DFT results

DFT-r2SCAN gives Ga3Ni2Sc3 (P-62m) an energy above the convex hull of 77 meV per atom, a cohesive energy of 4.34 eV per atom, a N(EF) of 0.61 per eV per atom, a Sommerfeld constant without mass enhancement of 11.44 mJ/(mol K²) and a density of 5.78 g/cm^3. DFT-r2SCAN predicts that CuNi2Hf (Pmmn) has an energy above the convex hull of 47 meV per atom, a cohesive energy of 5.24 eV per atom, a N(EF) of 0.47 per eV per atom, a Sommerfeld constant without mass enhancement of 4.44 mJ/(mol K²), a density of 11.44 g/cm^3 and a ΔEf with SOC of -0.354 eV per atom.